Calculated properties

trigonal InVPF6 (space group P3, trigonal) by DFT-HSE06 -> highest spin moment of any atom 2.320 μ_B